crystal	symmetry	method	result
Ba$_{3}$Bi$_{2}$TeO$_{9}$	P-3c1, No. 165	LAK	unit cell volume 510.9 Å³; number of formula units Z 2
HfPbCSn	P3m1, No. 156	PBEsol	unit cell volume 168.8 Å³; number of formula units Z 2; volume per atom 21.10 Å³
HfTa$_{2}$NbC$_{4}$	P-1, No. 2	r2SCAN	unit cell volume 91.62 Å³; number of atoms in the cell 8
Co2NiPtB2	Fmm2	PBEsol	unit cell volume (24 atoms) 224.5 Å³; volume per atom 9.352 Å³
RuRhCoAl$_{3}$	P3m1, No. 156	r2SCAN	unit cell volume (Z = 1) 75.64 Å³
Pt$_{4}$Ag	C2/m, No. 12	PBEsol	unit cell volume (10 atoms) 152.7 Å³; volume per atom 15.27 Å³
CoNb$_{2}$O$_{6}$	C2/m, No. 12	r²SCAN+U	unit cell volume (18 atoms) 221.2 Å³; volume per atom 12.29 Å³
WGaI$_{6}$	F-43m, No. 216	r2SCAN	unit cell volume (Z = 4) 1366 Å³
NaMgRhF$_{6}$	P-31c, No. 163	r2SCAN	unit cell volume (Z = 2) 228.2 Å³; volume per atom 12.68 Å³
W$_{2}$GeSi$_{3}$	P4/nmm, No. 129	PBEsol	unit cell volume 164.9 Å³; number of formula units Z 2
HfS	Fm-3m, No. 225	r2SCAN	unit cell volume (Z = 4) 136.3 Å³
rock-salt SrTe	Fm-3m, No. 225	PBEsol	unit cell volume (Z = 4) 289.4 Å³; volume per atom 36.18 Å³
In2Al2P3Sb	Cm	r²SCAN+D3(BJ)-ATM	unit cell volume (16 atoms) 395.7 Å³
SrAg$_{2}$Te$_{2}$	P-3m1, No. 164	r²SCAN-L	unit cell volume 148.3 Å³; number of atoms in the cell 5
ZrTiWN$_{3}$	P3m1, No. 156	PBEsol	unit cell volume 61.69 Å³; number of formula units Z 1
Hg$_{2}$ZnCl$_{6}$	C2/c, No. 15	r²SCAN+rVV10	unit cell volume 949.3 Å³; number of formula units Z 4
TaSn	P6$_{3}$mc, No. 186	MACE-MPA-0 (machine-learned potential)	unit cell volume 194.5 Å³; number of formula units Z 4; volume per atom 24.31 Å³
LaPtGe$_{2}$Sn	I4mm, No. 107	PBEsol	unit cell volume 216.7 Å³; number of atoms in the cell 10
rock-salt LiCl	Fm-3m	PBEsol	unit cell volume (8 atoms) 129.6 Å³
Xe	Fm-3m, No. 225	r²SCAN+D4	unit cell volume (4 atoms) 248.8 Å³
In$_{2}$Ga$_{2}$NSb$_{3}$	R-3m, No. 166	optPBE-vdW	unit cell volume (hexagonal axes) 550.8 Å³; number of atoms in the cell 24; volume per atom 22.95 Å³
FeIr$_{3}$Al$_{4}$	P4/mmm, No. 123	r2SCAN	unit cell volume (8 atoms) 103.2 Å³
NbPtS$_{2}$Se$_{2}$	P-3m1, No. 164	HSE06+D3(BJ)	unit cell volume (6 atoms) 115.6 Å³; volume per atom 19.26 Å³
Lu$_{2}$HfO$_{4}$S	R-3m, No. 166	r2SCAN	unit cell volume (hexagonal axes, Z = 3) 325.9 Å³
CoNi2Cd	P4/mmm	PBEsol	unit cell volume 49.92 Å³; number of formula units Z 1
PtNiGe$_{2}$Si$_{2}$	R-3m, No. 166	HISS	unit cell volume (hexagonal axes) 276.2 Å³; number of formula units Z 3
InGaAl2P4	I-42m	r2SCAN	unit cell volume (16 atoms) 346.1 Å³
Cs2MgBr4	I4/mmm	r²SCAN+rVV10	unit cell volume 502.2 Å³; number of formula units Z 2
Fe$_{3}$Ni$_{8}$	C2/m, No. 12	r2SCAN	unit cell volume 239.1 Å³; number of atoms in the cell 22
C	R-3m, No. 166	optB86b-vdW	unit cell volume (hexagonal axes) 107.2 Å³; number of atoms in the cell 12
B$_{3}$P$_{2}$As	Cmc2$_{1}$, No. 36	PBEsol	unit cell volume 293.0 Å³; number of formula units Z 4
AgHg$_{2}$BS$_{4}$	I-4, No. 82	r2SCAN	unit cell volume (16 atoms) 333.5 Å³